Computed values

| crystal | symmetry | method | ΔEf [eV atom⁻¹] |
|---|---|---|---|
| monoclinic NaMoOBr2F3 | C2/m | rev-vdW-DF2 | -2.0 |